compound, symmetry, functional, remark, electron effective mass [m₀], experiment
Cs4Sn3PbBr12, I4/m, PBEsol, -, 0.14, -
Sc3InO6, R3, TM, -, 0.54, -
ZnPb4S2Te3, R3m, SCAN+rVV10, -, 0.78, -
(H3O)ClO4, P2_1/c, r2SCAN+rVV10, -, 0.61, -
Cs5AuO2Te, P4/mmm, PBEsol+U, doubtful, 0.56, -
CdSnSCl2, Cmcm, LDA, -, 0.42, -
BaSrZn2F8, I-4, r²SCAN, -, 0.57, -
SrCa2MgO4, Cmmm, WC, -, 0.59, -
C8H6I2N2, Pca2_1, LDA, doubtful, 1.79, -
C2H12B2N2, P2_1/c, TASK, -, 1.61, -
TiTe5, Cm, r2SCAN+rVV10, -, 0.24, -
C6H14O2S2, P-1, r2SCAN+rVV10, -, 2.50, -
C8H8ClCuN2, P-1, r2SCAN+rVV10, -, 11.00, -
monoclinic tridymite (SiO2), Cc, r²SCAN, -, 0.56, "SiO2 (amorphous): electron mass 0.5 m_e (film, tunnelling effective mass, thermally grown thin oxide, Fowler-Nordheim tunnelling)"
Sc2MgSe4, R3m, PBEsol, -, 1.15, -
Ba2Bi2O5, P2_1/c, PBEsol, -, 0.60, -
Cs2NaPbF6, Fm-3m, r²SCAN, -, 3.10, -
KInSe2, R-3m, mBEEF, -, 0.19, -
K2TlScCl6, R3, r2SCAN+rVV10, -, 3.60, -
CuNpO2(TeO3)2, P-1, r2SCAN+rVV10, -, 4.70, -
YAg3Te3, R-3, r2SCAN+rVV10, -, 0.36, -
C15H10N4, P-1, r2SCAN+rVV10, -, 9.00, -
delafossite PrCuO2, -, r²SCAN, -, 0.64, -
MgPb2Br5Cl, Cm, PBEsol+D3(BJ), -, 0.53, -